DFT-r2SCAN run on Li₃InP₂ (I4̄2d, No. 122) finished: ΔHf = -0.7 eV atom⁻¹
DFT-r2SCAN run on La4Y2O6Te3 (I4/mmm) finished: ΔHf = -3.3 eV atom⁻¹
DFT-r2SCAN run on Li₂ZrHgCd₂ (P4/mmm, No. 123) finished: ΔHf = -0.2 eV atom⁻¹
PBEsol+SOC run on BaGaGeH (P3m1, No. 156) (remark: doubtful: it includes the strain energy of another functional's geometry) finished: ΔHf = -0.6 eV atom⁻¹
DFT-r2SCAN run on Th₆FeGe₃ (Immm, No. 71) finished: ΔHf = -0.5 eV atom⁻¹
DFT-r2SCAN run on Ba₅Ca (P6₃/mmc, No. 194) finished: ΔHf = 0.0 eV atom⁻¹
DFT-HSE06 run on K₂TlSb (Fm3̄m, No. 225) finished: ΔHf = -0.3 eV atom⁻¹
DFT-r2SCAN run on Rb₃(SeO₄)₂ (C2/m, No. 12) finished: ΔHf = -1.3 eV atom⁻¹
DFT-r2SCAN run on Si₂N₃H₃F₂ (Fdd2, No. 43) finished: ΔHf = -1.4 eV atom⁻¹
DFT-PBE run on HfZr₂N₃ (P3̄m1, No. 164) finished: ΔHf = -1.7 eV atom⁻¹
DFT-r2SCAN run on CsPbSb (Imm2) finished: ΔHf = -0.5 eV atom⁻¹
PBE+D3(BJ) run on 2H-zinc sulphide finished: ΔHf = -0.9 eV atom⁻¹; vs observed: ZnS (phase not stated): formation enthalpy = -206 kJ/mol, or -1.07 eV/atom (298 K)